DFT results

When K2AuAs (space group Cmcm) is calculated with r²SCAN+rVV10, the unit cell volume is 457.9 Å³ and the number of atoms in the cell is 16.
We ran r²SCAN on CuIn₃S₂Sb₂ (space group P4̄m2, #115) and found that its volume of the conventional unit cell (8 atoms) is 221.4 Å³ and its volume per atom is 27.68 Å³.
We ran LDA on AgS₄ScSn (space group Imma, #74) and found that its unit cell volume (28 atoms) is 589.9 Å³ and its volume per atom is 21.07 Å³.
We ran PET-MAD-S 1.6 (machine-learned potential) on C₈CsKN₆ (space group Cm, #8) and found that its conventional cell volume is 647.5 Å³ and its number of formula units Z is 2.